Computed values

Crystal; Symmetry; Case; Theory; Result
SbAsS3; #62; interstitial Na atom; the study of a defect (r2SCAN+rVV10, against HSE06's band edges); "defect formation energy for a midgap Fermi level, minimized over the allowed atomic chemical potentials 0.40 eV; energy to form the interstitial from its elemental reservoir at a mid-gap Fermi level -1.95 eV"
ZnBeSi2As4; #82; N dopant on an As site; the study of a defect (r2SCAN, against HSE06's band edges); "defect formation energy for a midgap Fermi level, minimized over the allowed atomic chemical potentials 2.49 eV; mid-gap defect formation energy minimised over sites and allowed chemical potentials 2.49 eV"
SnZnCu2Se2S2; #42; interstitial Fe atom; the study of a defect (r2SCAN, against HSE06's band edges); "defect formation energy for a midgap Fermi level, minimized over the allowed atomic chemical potentials 2.30 eV; energy to form the interstitial from its elemental reservoir at a mid-gap Fermi level 1.73 eV"
Al3InSb4; #215; Cr dopant on an Al site; the study of a defect (r2SCAN+rVV10, against HSE06's band edges); defect formation energy for a midgap Fermi level, minimized over the allowed atomic chemical potentials 1.37 eV
CrPbO4; #141; K dopant on a Pb site; the study of a defect (r2SCAN, against HSE06's band edges, with one trapped carrier's self-interaction removed); defect formation energy for a midgap Fermi level, minimized over the allowed atomic chemical potentials 1.31 eV
CdInPS; R3m; V on In's site; the study of a defect (r2SCAN+rVV10, against HSE06's band edges); defect formation energy for a midgap Fermi level, minimized over the allowed atomic chemical potentials 1.35 eV
SnIn5Sb3Te; #1; interstitial Hg atom; the study of a defect (r2SCAN+rVV10, against HSE06's band edges); "defect formation energy for a midgap Fermi level, minimized over the allowed atomic chemical potentials 1.34 eV; energy to form the interstitial from its elemental reservoir at a mid-gap Fermi level 1.28 eV"